Computed values

orthorhombic HgSnGeAs2 [Imma]
functional: r2SCAN+rVV10
modulus of rigidity (G): 21 GPa
modulus of elasticity: 56 GPa

tetragonal ScZrCo2 [P4/mmm]
functional: DFT-r2SCAN
modulus of rigidity (G): 71.6 GPa
modulus of elasticity: 179 GPa
Poisson's ratio σ: 0.25
D_calc: 6.59 g cm⁻³
bulk modulus of elasticity: 121 GPa
A^U: 0.03

tetragonal UCoC2 [P4/nmm]
functional: DFT-r2SCAN
modulus of rigidity (G): 143 GPa
modulus of elasticity: 356 GPa

MgRu3B4 [Cmcm]
functional: DFT-r2SCAN
modulus of rigidity (G): 143 GPa
modulus of elasticity: 360 GPa
Poisson's ratio σ: 0.26
D_calc: 7.47 g cm⁻³
bulk modulus of elasticity: 255 GPa
A^U: 0.19

triclinic Cs2Ni(NO3)4 [P-1]
functional: r2SCAN+rVV10
modulus of rigidity (G): 7 GPa
modulus of elasticity: 18 GPa

triclinic CuNiF5 [P-1]
functional: r2SCAN+U
modulus of rigidity (G): 29.4 GPa
modulus of elasticity: 73.5 GPa
Poisson's ratio σ: 0.25
D_calc: 4.21 g cm⁻³
bulk modulus of elasticity: 41.9 GPa
A^U: 4.3

tetragonal Sr2Ir4ZnGe3 [P-4m2]
functional: DFT-r2SCAN
modulus of rigidity (G): 54.4 GPa
modulus of elasticity: 144 GPa
Poisson's ratio σ: 0.33
D_calc: 10.9 g cm⁻³
bulk modulus of elasticity: 137 GPa
A^U: 0.10

orthorhombic GaAl2N3 [Cmc2_1]
functional: r2SCAN+rVV10
modulus of rigidity (G): 125 GPa
modulus of elasticity: 314 GPa